Computed values

Within r²SCAN, ZrRhCuSn (F-43m) is found to have an interband onset of 0.98 eV, a sunlight absorbed by an opaque piece of 47 %, a daylight through a 10 nm film of 23 % and a mean interband ε2 from 800 to 2500 nm of 18.
Cs2CaYbAs2 (P-4m2) was studied in r2SCAN+rVV10, where its interband onset equals 0.55 eV, its sunlight absorbed by an opaque piece equals 77 %, its daylight through a 10 nm film equals 78 %, its width of hyperbolic range equals 0.00 eV and its mean interband ε2 from 800 to 2500 nm equals 2.1.